Simulation summary

compound  symmetry  theory  result
Hf₅NiSn₃  P6₃/mcm  r²SCAN  unit cell volume (Z = 2) 365.0 Å³; volume per atom 20.28 Å³
WReTe₂  Pm  LDA  unit cell volume (12 atoms) 304.7 Å³; volume per atom 25.39 Å³
C6H4ClN3  Fdd2  r2SCAN+D3(BJ)  unit cell volume 2532 Å³; number of atoms in the cell 224
TaNb₃As₂N₂  Cm  PBEsol  unit cell volume 220.4 Å³; number of formula units Z 2